Calculated properties

compound & space group & theory & result \\
\hline
VBa$_{2}$O$_{2}$F$_{5}$ & #2 & r²SCAN & zz component of the V electric-field-gradient tensor in its principal axis system -6.25 ×10²¹ V/m²; quadrupole asymmetry parameter for vanadium 0.27; absolute value of the nuclear quadrupole coupling constant of vanadium 7.85 MHz; maximum vanadium nuclear quadrupole resonance (NQR) frequency 1.67 MHz \\
Ru$_{4}$YLaP$_{4}$ & #123 & r²SCAN & zz component of the La electric-field-gradient tensor in its principal axis system -4.67 ×10²¹ V/m²; quadrupole asymmetry parameter for lanthanum 0.00; absolute value of the nuclear quadrupole coupling constant of lanthanum 23.3 MHz; maximum lanthanum nuclear quadrupole resonance (NQR) frequency 4.99 MHz; zz component of the Y electric-field-gradient tensor in its principal axis system -4.12 ×10²¹ V/m²; quadrupole asymmetry parameter for yttrium 0.00 \\
C14H10Br2Cu2N4 & P21/c & r2SCAN+rVV10 & zz component of the Cu electric-field-gradient tensor in its principal axis system 4.49 ×10²¹ V/m²; quadrupole asymmetry parameter for copper 0.76; absolute value of the nuclear quadrupole coupling constant of copper 23.9 MHz; maximum copper nuclear quadrupole resonance (NQR) frequency 13.1 MHz; zz component of the Br electric-field-gradient tensor in its principal axis system -12.1 ×10²¹ V/m²; quadrupole asymmetry parameter for bromine 0.46 \\
Pt2Te & Cmcm & r2SCAN+rVV10 & zz component of the Te electric-field-gradient tensor in its principal axis system -13.7 ×10²¹ V/m²; quadrupole asymmetry parameter for tellurium 0.33 \\
CoTl$_{2}$GeO$_{6}$ & #146 & r2SCAN+U & zz component of the Co electric-field-gradient tensor in its principal axis system 9.55 ×10²¹ V/m²; quadrupole asymmetry parameter for cobalt 0.00; absolute value of the nuclear quadrupole coupling constant of cobalt 96.9 MHz; maximum cobalt nuclear quadrupole resonance (NQR) frequency 20.8 MHz; zz component of the Ge electric-field-gradient tensor in its principal axis system 0.47 ×10²¹ V/m²; quadrupole asymmetry parameter for germanium 0.01 \\
ordered Cs$_{1.5}$Rb$_{0.5}$TlH$_{3}$ & #164 & r2SCAN+rVV10 & zz component of the H electric-field-gradient tensor in its principal axis system 0.39 ×10²¹ V/m²; quadrupole asymmetry parameter for hydrogen 0.07; absolute value of the nuclear quadrupole coupling constant of hydrogen 0.027 MHz; maximum hydrogen nuclear quadrupole resonance (NQR) frequency 0.021 MHz \\
SnPd$_{6}$Sb$_{2}$ & #189 & r²SCAN & zz component of the Sn electric-field-gradient tensor in its principal axis system 12.0 ×10²¹ V/m²; quadrupole asymmetry parameter for tin 0.00; zz component of the Sb electric-field-gradient tensor in its principal axis system 17.3 ×10²¹ V/m²; quadrupole asymmetry parameter for antimony 0.00; absolute value of the nuclear quadrupole coupling constant of antimony 227 MHz; maximum antimony nuclear quadrupole resonance (NQR) frequency 68.2 MHz \\
SnNiAs & #14 & r²SCAN & zz component of the Ni electric-field-gradient tensor in its principal axis system -2.60 ×10²¹ V/m²; quadrupole asymmetry parameter for nickel 0.30; absolute value of the nuclear quadrupole coupling constant of nickel 10.2 MHz; maximum nickel nuclear quadrupole resonance (NQR) frequency 5.16 MHz; zz component of the Sn electric-field-gradient tensor in its principal axis system -9.23 ×10²¹ V/m²; quadrupole asymmetry parameter for tin 0.46 \\
MnTiF$_{6}$·6H$_{2}$O & #148 & r2SCAN+U+rVV10 & zz component of the F electric-field-gradient tensor in its principal axis system 4.69 ×10²¹ V/m²; quadrupole asymmetry parameter for fluorine 0.44 \\
BiLiCs$_{2}$F$_{6}$ & #225 & r²SCAN & zz component of the Cs electric-field-gradient tensor in its principal axis system 0.00 ×10²¹ V/m²; zz component of the Li electric-field-gradient tensor in its principal axis system 0.00 ×10²¹ V/m²; zz component of the Bi electric-field-gradient tensor in its principal axis system 0.00 ×10²¹ V/m²; zz component of the F electric-field-gradient tensor in its principal axis system 5.71 ×10²¹ V/m²; quadrupole asymmetry parameter for fluorine 0.00 \\
TbH$_{2}$Br & #166 & r2SCAN+rVV10 & zz component of the Br electric-field-gradient tensor in its principal axis system 3.67 ×10²¹ V/m²; quadrupole asymmetry parameter for bromine 0.00; absolute value of the nuclear quadrupole coupling constant of bromine 27.4 MHz; maximum bromine nuclear quadrupole resonance (NQR) frequency 13.7 MHz \\
LiPtBi2 & P-3m1 & r²SCAN & zz component of the Li electric-field-gradient tensor in its principal axis system -0.16 ×10²¹ V/m²; quadrupole asymmetry parameter for lithium 0.00; absolute value of the nuclear quadrupole coupling constant of lithium 0.150 MHz; maximum lithium nuclear quadrupole resonance (NQR) frequency 0.075 MHz; zz component of the Bi electric-field-gradient tensor in its principal axis system 10.2 ×10²¹ V/m²; quadrupole asymmetry parameter for bismuth 0.00 \\
Nb2W & Fmmm & r²SCAN & zz component of the Nb electric-field-gradient tensor in its principal axis system -2.38 ×10²¹ V/m²; quadrupole asymmetry parameter for niobium 0.88; absolute value of the nuclear quadrupole coupling constant of niobium 18.4 MHz; maximum niobium nuclear quadrupole resonance (NQR) frequency 2.87 MHz; zz component of the W electric-field-gradient tensor in its principal axis system -8.82 ×10²¹ V/m²; quadrupole asymmetry parameter for tungsten 0.86 \\
C9H7BrCl3N3 & P21 & r2SCAN+rVV10 & zz component of the Br electric-field-gradient tensor in its principal axis system 78.4 ×10²¹ V/m²; quadrupole asymmetry parameter for bromine 0.05; absolute value of the nuclear quadrupole coupling constant of bromine 585 MHz; maximum bromine nuclear quadrupole resonance (NQR) frequency 293 MHz \\
cuprosklodowskite (CuU$_{2}$Si$_{2}$O$_{10}$(OH)$_{2}$·6H$_{2}$O) & - & r2SCAN+U & zz component of the Cu electric-field-gradient tensor in its principal axis system -18.3 ×10²¹ V/m²; quadrupole asymmetry parameter for copper 0.02; absolute value of the nuclear quadrupole coupling constant of copper 97.4 MHz; maximum copper nuclear quadrupole resonance (NQR) frequency 48.7 MHz; zz component of the Si electric-field-gradient tensor in its principal axis system -1.93 ×10²¹ V/m²; quadrupole asymmetry parameter for silicon 0.36 \\
ordered Sr$_{0.5}$Ca$_{0.5}$Au$_{2}$ & #191 & r²SCAN & zz component of the Sr electric-field-gradient tensor in its principal axis system -0.97 ×10²¹ V/m²; quadrupole asymmetry parameter for strontium 0.00; absolute value of the nuclear quadrupole coupling constant of strontium 7.15 MHz; maximum strontium nuclear quadrupole resonance (NQR) frequency 1.19 MHz; zz component of the Ca electric-field-gradient tensor in its principal axis system 0.70 ×10²¹ V/m²; quadrupole asymmetry parameter for calcium 0.00 \\